With DFT (r2SCAN), we obtain for tetragonal NiAu in P4/nmm, no. 129 a D(E_F) of 0.67 per eV per atom.

With DFT (r2SCAN), we obtain for tetragonal ScHfAg4 in P4/mmm, no. 123 a D(E_F) of 0.27 per eV per atom.

Calculations on orthorhombic Hf3NiRh2InAl2 in Amm2, no. 38 with DFT (r2SCAN) yield a D(E_F) of 0.47 per eV per atom.

Calculations on orthorhombic Y2Zn3 in Fdd2, no. 43 with DFT (r2SCAN) yield a D(E_F) of 0.87 per eV per atom.

Calculations on tetragonal MnNi9Si2 in P4/mmm, no. 123 with DFT (r2SCAN) yield a D(E_F) of 0.64 per eV per atom.

Calculations on orthorhombic Y5Pd2Al4 in Pbam, no. 55 with DFT (r2SCAN) yield a D(E_F) of 0.57 per eV per atom.

With DFT (r2SCAN), we obtain for Mn6FeSnN2 in P4/mmm a D(E_F) of 0.35 per eV per atom.

Calculations on tetragonal La2Rh3AgSb4 in P-4m2, no. 115 with DFT (r2SCAN) yield a D(E_F) of 0.42 per eV per atom.

With DFT (r2SCAN), we obtain for trigonal Ag2ZrTi2S6 in P-31m, no. 162 a D(E_F) of 0.45 per eV per atom.

With DFT (r2SCAN), we obtain for tetragonal Sr2Zn3GaSn4 in P-4m2, no. 115 a D(E_F) of 0.23 per eV per atom.

Calculations on cubic V6IrSn in Pm-3, no. 200 with DFT (r2SCAN) yield a D(E_F) of 0.90 per eV per atom.

Calculations on Ti2Te in I4/mmm with DFT (r2SCAN) yield a D(E_F) of 0.65 per eV per atom.

Calculations on rhombohedral Li2TiOsO6 in R3, no. 146 with DFT (r2SCAN) yield a D(E_F) of 0.29 per eV per atom.

With DFT (r2SCAN), we obtain for orthorhombic Ca3Rh6P5 in Pmmn, no. 59 a D(E_F) of 0.50 per eV per atom.

With DFT (r2SCAN), we obtain for Sc6PdC4 in Cmcm a D(E_F) of 0.15 per eV per atom.

Calculations on CuCoMnTe3 in P21/m with r2SCAN+rVV10 yield a D(E_F) of 0.30 per eV per atom.

With DFT (r2SCAN), we obtain for orthorhombic SrRuO3 in Cmmm, no. 65 a D(E_F) of 0.27 per eV per atom.

With DFT (r2SCAN), we obtain for hexagonal YPd6Ge4 in P-6m2, no. 187 a D(E_F) of 0.38 per eV per atom.

Calculations on rhombohedral Rh2PtCu in R3m, no. 160 with DFT (r2SCAN) yield a D(E_F) of 1.25 per eV per atom.

Calculations on orthorhombic CoNi5Al6 in Cmmm, no. 65 with DFT (r2SCAN) yield a D(E_F) of 0.36 per eV per atom.

Calculations on graphite (C) in P63/mmc with r2SCAN+rVV10 yield a D(E_F) of 0.004 per eV per atom.

Calculations on SrPt3In6 in P21/m with DFT (r2SCAN) yield a D(E_F) of 0.42 per eV per atom.

With r2SCAN+rVV10, we obtain for monoclinic K2LaPaTe4 in P2/m, no. 10 a D(E_F) of 0.28 per eV per atom.

Calculations on orthorhombic Cr2Ni3Pt3 in Pmmm, no. 47 with DFT (r2SCAN) yield a D(E_F) of 1.13 per eV per atom.